We ran r2SCAN meta-GGA on Hf4CoAu in P4/mmm and found that its calculated band gap with spin-orbit coupling is 0.00 eV.

We ran r2SCAN meta-GGA on CaTiSi$_2$O$_7$ in C2, #5 and found that its formation energy is -3.2 eV per atom.

When Ca$_5$(BO$_3$)$_3$F in Cm, #8 (on the r2SCAN structure) is calculated with CAM-B3LYP, the calculated band gap is 9.2 eV.

When B20 RuGe in P213 is calculated with r2SCAN meta-GGA, the mean phonon frequency (Ru) is 189 cm-1 and the mean phonon frequency (Ge) is 197 cm-1.

When Hf4CN in I-4m2 is calculated with r2SCAN meta-GGA, the calculated band gap is 0.0 eV.

We ran r2SCAN+U on Cs$_3$MnO$_4$ in Imm2, #44 and found that its volume is 23 Å³ per atom.

When Y$_3$Ir$_2$In$_3$ in P-62m, #189 is calculated with r2SCAN meta-GGA, the electrons per atom (filled shells, In 5p) is 2.1 and the band centre from the Fermi level (filled shells, In 5p) is -2.49 eV.

We ran r2SCAN+U+rVV10 on MnIn2Br6Cl2 in C2/m and found that its formation energy is -1.1 eV per atom.